DFT results

| Formula | Space group | System | Theory | Surface energy per unit area [J/m2] |
|---|---|---|---|---|
| hexagonal intermetallic Sr₂Au₃Ga₆ | P6̄2m, No. 189 | (101̄0) surface plane, 20.3 Å thick film | DFT (PBEsol) | 0.9 |